[hybrid DFT (HSE06)] BaAu(HF2)F4 (P-1): calculated Eg^dir = 4.81 eV, calculated electronic band gap Eg with SOC included = 4.63 eV, calculated lowest direct energy gap with spin–orbit effects = 4.70 eV
[DFT (r2SCAN)] YMgAl (P63/mmc): plasma energy = 3.01 eV, vF,rms = 5.54 ×10⁵ m/s, λ × ρ0 = 34.6 ×10⁻¹⁶ Ω m², ωp,min = 2.85 eV, Drude plasma energy (maximum over directions) = 3.31 eV, ρλ along the most favorable axis = 30.5 ×10⁻¹⁶ Ω m²
[r2SCAN+U] BaBi3Fe3TiO12 (R3), at 300 K: κL = 1.9 W/(m K), κ_lat without phonon-isotope scattering = 1.9 W/(m K), lattice thermal conductivity including grain-boundary scattering (100 nm grains) = 1.5 W/(m K), lattice thermal diffusivity = 0.71 mm²/s, CV = 2.66 MJ/(m³ K), anharmonic linewidth/frequency (heat-capacity-weighted, %) = 4.8
[DFT (r2SCAN)] Ag2HgRhF8 (P2/m): volume = 14.8 Å³/atom
[DFT (r2SCAN)] Sc2AuGa3 (P3m1): lowest optical phonon frequency at Γ (imaginary shown as negative) = 96.88 cm-1
[r2SCAN+D4] CdC2Br2 (0001) surface (P-3m1): E_surf = 0.08 J/m²
[r2SCAN+rVV10 shifted to the HSE06 gap] Cs2CuHgCl6 (I4/mmm): no(589 nm) = 2.21, refractive index nc at 589 nm = 2.01
[DFT (r2SCAN)] Rh3In3Ga (R-3m): interband contribution to ε2 at 3 eV = 6.8, interband contribution to ε2 at 5 eV = 8.5
[DFT (r2SCAN)] Sr2Au7Ga12 (P-3): minimum gold–gallium bond distance d_min = 2.60 Å, minimum strontium–gold bond distance d_min = 3.32 Å
[DFT (r2SCAN)] ScPd5As (P4/mmm): bulk modulus K = 160 GPa
[DFT (r2SCAN)] Pt4Cu3Sb (I4/mmm): principal component of the electric field gradient at the antimony site = -6.06 ×10²¹ V/m², Sb-site field-gradient asymmetry parameter = 0.00, magnitude of the Sb quadrupole coupling constant = 79.6 MHz, highest-frequency Sb NQR line = 23.9 MHz
[spin-polarised G0W0 from HSE06 (with r2SCAN+U's spin-orbit coupling added)] CuMn(CO3)2 (P-1), start: HSE06: HSE06+G0W0 band gap with spin-orbit coupling = 4.34 eV, CBM spin splitting (G0W0+SOC, HSE06 starting point) = 2.56 eV, HSE06+G0W0+SOC energy of the lowest empty d level relative to the conduction band minimum = 0.00 eV
[DFT (r2SCAN)] K4In4Po3Te (Cm): formation enthalpy = -0.75 eV/atom
[DFT (r2SCAN)] Ti5VC6 (C2/m), neutral C vacancy, site 8j at 0.25 0.34 0.75, C-rich: formation energy before relaxation = 1.32 eV, change in total magnetization = 0.0 μ_B
[DFT (r2SCAN)] Ru2MnSi (P4/mmm): N(EF) = 0.30 per eV per atom
[hybrid DFT (HSE06)] amorphous La2Si2O7, interstitial N, mean over sites (remark: this method missed its lab check; a learned potential made the glass): vertical charge transition level above the VBM, charge -3 to -2 = 1.36 eV, E_CBM − ε_vert(-3→-2) = 4.49 eV
[r2SCAN+rVV10] Ta2MoNi (P4/mmm): density of states N(E) averaged over approximately EF ± 0.2 eV = 0.856 states/eV per atom, mean Fermi velocity ⟨vF⟩ = 3.440 10⁵ m/s
[PET-OMat-S (machine-learned potential)] Pt2Ni3Cu2Al7 (Amm2): G_Hill = 52.63 GPa, VRH Young's modulus = 141.6 GPa, maximum phonon frequency at Γ (simulation cell) = 338.9 cm-1, νH = 0.345, polycrystalline P-wave velocity = 5.297 km s⁻¹, polycrystalline shear wave velocity = 2.577 km s⁻¹
[DFT (r2SCAN)] half-Heusler ScAuSn: E_hull = 0.0 meV/atom, cohesive energy Ec = 4.42 eV/atom, ρ = 8.87 g/cm^3, formation energy E_f calculated with spin–orbit coupling (SOC) = -0.883 eV/atom
[r2SCAN+U] CoTiTeO6 (P-31c), at 600 K: lattice thermal conductivity along the a axis = 3.5 W/(m K), lattice contribution to the b-axis thermal conductivity = 3.5 W/(m K), LTC along the c-axis = 2.9 W/(m K)
[WC] full-Heusler TiCo2Ga: density of states N(E) averaged over approximately EF ± 0.2 eV = 0.470 states/eV per atom, mean Fermi velocity ⟨vF⟩ = 2.794 10⁵ m/s, spin polarization ratio near the Fermi energy = 69.59 %, maximum local spin moment = 0.571 μ_B
[hybrid DFT (HSE06)] F-43m GaSb(110) on I-42d CuAlTe2(110), fit 4 (remark: this method missed its lab check): VBO (film relative to the substrate) = 0.59 eV, CBO (film relative to the substrate) = -0.87 eV
[DFT (r2SCAN)] MgAu2SnO4 (C2/c): net magnetization = 0.00 μ_B/atom
[DFT (r2SCAN)] CaHfWO6 (P-31c), at 600 K: cutoff frequency for 50% of the phonon heat transport in 100 nm grains = 77 cm-1, cutoff frequency for 90% of the phonon heat transport in 100 nm grains = 231 cm-1
[DFT (LDA)] LaSF (P-6m2): formation enthalpy = -3.26 eV/atom
[DFT (r2SCAN)] Ba2Fe2OS2F2 (I4/mmm): highest phonon frequency ω_max = 461 cm-1, average phonon frequency = 194 cm-1, ΘD from the first moment of the phonon DOS = 372 K, max. phononic bandgap width = 0 cm-1, ZPE = 36.1 meV/atom, specific heat capacity at constant volume cV (T = 298 K) = 0.408 kJ/(kg K)
[DFT (r2SCAN)] CaSnIrO6 (P-31c), at 600 K: median speed of heat-carrying phonons along the lowest-κ direction = 1.5 km s⁻¹, median phonon lifetime (heat-carrying modes, minimum-κ direction) = 7.1 ps
[r2SCAN+U] Ca2Co3O8 (P-1), at 600 K: cutoff frequency for 50% of the phonon heat transport = 93 cm-1, cutoff frequency for 90% of the phonon heat transport = 240 cm-1
[r2SCAN with HSE06 band edges] SrY2O4 (Cmcm), vacant O site (Va_O), site 4c at 0 0.45 0.25 (remark: further charges may be stable): (+1/+2) CTL above the VBM = 2.93 eV, (+1/+2) CTL below the CBM = 1.76 eV, (0/+1) CTL above the VBM = 4.51 eV, donor ionization energy (0/+1) = 0.19 eV
[DFT-PBEsol] CeMnCuGe2 (I-4m2) (remark: doubtful: the average over energy may be far from the value at the Fermi level itself, and can even change the other way): density of states N(E) averaged over approximately EF ± 0.2 eV = 1.893 states/eV per atom, spin polarization ratio near the Fermi energy = 32.99 %
[r2SCAN+rVV10] Cd3Se2S (Cc): highest phonon frequency ω_max = 287 cm-1, highest zone-centre LO frequency = 287 cm-1, average phonon frequency = 141 cm-1, ΘD from the first moment of the phonon DOS = 270 K, max. phononic bandgap width = 55 cm-1, ZPE = 26.2 meV/atom
[GFN1-xTB (tight binding)] ordered Ge0.25Si0.75 (Cc), -3% uniaxial strain along [100]: density of states N(E) averaged over approximately EF ± 0.2 eV = 0.103 states/eV per atom, E_strained − E_unstrained = 6.110 meV/atom, stress along the uniaxial loading direction (positive for tension) = -3.187 GPa